{"formula": "Mo8O15N", "sg": "P1", "xc": "r2SCAN", "lightness L*": 52, "yellowness b*": 0.0, "least plasma energy over polarisations [eV]": 1.88, "ratio of the second-greatest to the greatest of the three principal plasma energies": 0.89}